DFT results

Within DFT-PBEsol, K2Na4MnCl8 (space group I4/mmm) is found to have a conventional cell volume of 788.2 Å³ and a number of atoms in the cell of 30.
Within DFT-PBEsol, TaPdCuIn (space group F-43m) is found to have a unit cell volume of 253.7 Å³, a number of formula units Z of 4 and a volume per atom of 15.86 Å³.
Within DFT-PBE, CoBr2 (space group P-3m1) is found to have a cell volume (3 atoms) of 85.95 Å³.
Within DFT-PBEsol, In3GeBi (space group P21/m) is found to have a unit cell volume (Z = 2) of 255.8 Å³.
Within DFT (r2SCAN), Ba5Ru2O10 (space group P63/mmc) is found to have a unit-cell volume of 552.2 Å³, a number of atoms in the cell of 34 and a volume per atom of 16.24 Å³.
Within r²SCAN+D4, MoOCl2 (space group C2/m) is found to have a unit cell volume of 307.5 Å³ and a number of atoms in the cell of 16.
AuGaS2 (space group C2/m) was studied in MACE-MPA-0 (machine-learned potential), where its conventional cell volume equals 152.7 Å³ and its number of atoms in the cell equals 8.
Within PET-OMAD-S (machine-learned potential), SnCdS2 (space group P4/mmm) is found to have a unit cell volume (4 atoms) of 86.08 Å³.
Ag3Ga (space group R-3m) was studied in DFT (r2SCAN), where its volume of the unit cell (hexagonal axes) equals 203.1 Å³, its number of atoms in the cell equals 12 and its volume per atom equals 16.93 Å³.
KCNO (space group Pbcm) was studied in SevenNet-0 (machine-learned potential), where its unit cell volume (Z = 4) equals 274.4 Å³.
Cd3Si6As8 (space group P4332) was studied in r²SCAN+rVV10, where its unit-cell volume equals 1601 Å³ and its number of formula units Z equals 4.
NaSeO4 (space group P-1) was studied in hybrid DFT (HSE06), where its volume of the unit cell (Z = 2) equals 175.4 Å³.
Within vdW-DF-cx, HfPdAgCd (space group F-43m) is found to have a conventional cell volume of 281.7 Å³, a number of atoms in the cell of 16 and a volume per atom of 17.60 Å³.
Within PET-MAD-S 1.6 (machine-learned potential), GaAlBSb3 (space group P3m1) is found to have a unit cell volume (12 atoms) of 304.1 Å³.
EuZnGe (space group Immm) was studied in MACE-MPA-0 (machine-learned potential), where its volume of the unit cell equals 280.2 Å³ and its number of atoms in the cell equals 12.
Within r²SCAN+rVV10, Na2CuBr4 (space group C2/m) is found to have a cell volume (14 atoms) of 379.7 Å³.